Simulation summary

According to r²SCAN+rVV10, harmonic, at constant volume, PtNaKTe2 (Cmc21) has a harmonic heat capacity at 298 K by r2SCAN of 121.0 J/(mol K).
According to r²SCAN, harmonic, at constant volume, NiNb3Si3 (C2/m) has a harmonic heat capacity at 298 K by r2SCAN of 150.5 J/(mol K).
According to r²SCAN, harmonic, at constant volume, YCuZn4 (P-6m2) (element: Zn) has a harmonic heat capacity at 298 K by r2SCAN of 143.4 J/(mol K).
At the r²SCAN, harmonic, at constant volume level, Co4Fe3Si (I4/mmm) shows a harmonic heat capacity at 298 K by r2SCAN of 177.6 J/(mol K).
According to r²SCAN, harmonic, at constant volume, AlZr3 (I4/mmm) has a harmonic heat capacity at 298 K by r2SCAN of 94.0 J/(mol K).
According to r²SCAN, harmonic, at constant volume, Ga2MgSc (P4/mmm) has a harmonic heat capacity at 298 K by r2SCAN of 94.0 J/(mol K).
According to r²SCAN, harmonic, at constant volume, BaGe4O9 (P321) has a harmonic heat capacity at 298 K by r2SCAN of 249 J/(mol K).
At the r²SCAN, harmonic, at constant volume level, GaCr12N6 (R-3) shows a harmonic heat capacity at 298 K by r2SCAN of 372 J/(mol K).
According to r²SCAN, harmonic, at constant volume, CuZrSiAs (P4/nmm) has a harmonic heat capacity at 298 K by r2SCAN of 92.0 J/(mol K).
According to r²SCAN, harmonic, at constant volume, TiMo2N4 (Pnnm) has a harmonic heat capacity at 298 K by r2SCAN of 117.6 J/(mol K).
At the r²SCAN, harmonic, at constant volume level, MoSi (P213) shows a harmonic heat capacity at 298 K by r2SCAN of 43.8 J/(mol K).
At the r²SCAN, harmonic, at constant volume level, alpha-P3N5 (C2/c) shows a harmonic heat capacity at 298 K by r2SCAN of 107.2 J/(mol K). In experiments on P3N5 (phase not stated), the heat capacity is 36 cal/(mol K) (298 K).
According to r²SCAN, harmonic, at constant volume, Mg3Al2Si3O12 (Ia-3d) has a harmonic heat capacity at 298 K by r2SCAN of 326 J/(mol K). Experiment gives it a heat capacity of 328 J/(mol K) (pyrope (garnet)).
At the r²SCAN, harmonic, at constant volume level, Al3O7P (R3m) shows a harmonic heat capacity at 298 K by r2SCAN of 169 J/(mol K).
According to r²SCAN, harmonic, at constant volume, Zr2As3Se (P4mm) has a harmonic heat capacity at 298 K by r2SCAN of 141.6 J/(mol K).
According to r²SCAN+rVV10, harmonic, at constant volume, Y4S5 (I4/m) has a harmonic heat capacity at 298 K by r2SCAN of 205.2 J/(mol K).
According to r²SCAN+rVV10, harmonic, at constant volume, MgCN2 (Cmcm) has a harmonic heat capacity at 298 K by r2SCAN of 63.6 J/(mol K).
According to r²SCAN, harmonic, at constant volume, SnHfO4 (P2/c) has a harmonic heat capacity at 298 K by r2SCAN of 112.8 J/(mol K).
At the r²SCAN, harmonic, at constant volume level, Y3Se2S2 (C2/m) shows a harmonic heat capacity at 298 K by r2SCAN of 163.8 J/(mol K).
At the r²SCAN, harmonic, at constant volume level, zincblende SnGe shows a harmonic heat capacity at 298 K by r2SCAN of 47.2 J/(mol K).
According to r²SCAN, harmonic, at constant volume, ZnH2 (I-42d) has a harmonic heat capacity at 298 K by r2SCAN of 38.1 J/(mol K).
According to r²SCAN, harmonic, at constant volume, behierite (TaBO4) has a harmonic heat capacity at 298 K by r2SCAN of 88.8 J/(mol K).
At the r²SCAN, harmonic, at constant volume level, Hf3GeC2 (P63/mmc) shows a harmonic heat capacity at 298 K by r2SCAN of 122.4 J/(mol K).
According to r²SCAN, harmonic, at constant volume, Ba3O2Cl (P-3m1) has a harmonic heat capacity at 298 K by r2SCAN of 142.2 J/(mol K).
At the r²SCAN, harmonic, at constant volume level, Ba2H3I (P-3m1) (element: H) shows a harmonic heat capacity at 298 K by r2SCAN of 105.0 J/(mol K).
At the r²SCAN, harmonic, at constant volume level, KMn4O8 (Cm) (element: K) shows a harmonic heat capacity at 298 K by r2SCAN of 235 J/(mol K).
At the r²SCAN, harmonic, at constant volume level, Ni2FeMnB3 (Pnma) shows a harmonic heat capacity at 298 K by r2SCAN of 133.0 J/(mol K).
According to r²SCAN, harmonic, at constant volume, Al2MgSiN4 (Pmn21) has a harmonic heat capacity at 298 K by r2SCAN of 119.2 J/(mol K).
At the r²SCAN, harmonic, at constant volume level, HfNi2B2 (I4/mmm) shows a harmonic heat capacity at 298 K by r2SCAN of 99.0 J/(mol K).
According to r²SCAN, harmonic, at constant volume, Co2Tb2GeC (Immm) has a harmonic heat capacity at 298 K by r2SCAN of 131.4 J/(mol K).
At the r²SCAN, harmonic, at constant volume level, SnPt2Zn2O8 (Pnnm) shows a harmonic heat capacity at 298 K by r2SCAN of 240 J/(mol K).
At the r²SCAN+rVV10, harmonic, at constant volume level, TiHfBa2O6 (Fm-3m) shows a harmonic heat capacity at 298 K by r2SCAN of 204 J/(mol K).